First-principles data

GGA-PBEsol run on cubic barium zirconium oxide finished: unit cell volume = 73.07 Å³, number of atoms in the cell = 5